NaB2AsO6 (space group No. 43)
functional: HSE06
calculated smallest valence-to-conduction band separation at the same k-point: 6.09 eV

Cs3Mn4P3Cl2 (space group P4/mmm)
functional: r²SCAN
density: 4.15 g/cc
energy above the convex hull of competing phases: 1 meV per atom
crystal binding energy relative to isolated atoms: 3.50 eV atom⁻¹

CaY2Co2 (space group P-6m2)
functional: r²SCAN
magnetization M: 0.00 Bohr magnetons per atom

ZrPd3Cd2 intermetallic (space group No. 164)
functional: r²SCAN
density: 10.09 g/cc
energy above the convex hull of competing phases: 42 meV per atom
crystal binding energy relative to isolated atoms: 3.89 eV atom⁻¹
density of states at the Fermi energy: 0.67 per eV per atom